According to r²SCAN, Mg₂Ni (space group I4/mcm, no. 140) has a reflectance trough wavelength of 530 nm and a reflectance at the dip minimum of 52 %.

At the r2SCAN+DMFT at 600 K with U = 6.1 eV and a fixed double counting, paramagnetic level, Hf₂Co₃IrIn₂ (space group Pn3̄m, no. 224) (u: 6.1, double counting: fixed, bands: r2scan, kelvin: 600) shows a DMFT spectral gap in the paramagnetic state of 0.0 eV, a DMFT long-time local moment along one axis in the paramagnetic state, maximum over sites of 0.53 μB and a max. local √⟨m_z²⟩ (DMFT) of 1.45 μB.

According to r2SCAN+SOC, Br replacing Te (Br(Te)) in Th3P4-type La₃Te₄ (1 out of 16) has a DOS near EF (about ±0.4 eV) of 0.729 states/eV per atom.

At the r2SCAN+rVV10 level, CrGaSe₃ (space group P2₁/m, no. 11) (ferromagnetic (010) planes stacked antiferromagnetically) shows a largest local spin magnetic moment μ_spin of 3.116 μB and an energy referenced to the state obtained from a ferromagnetic (FM) initial guess of 5.19 meV per Cr atom.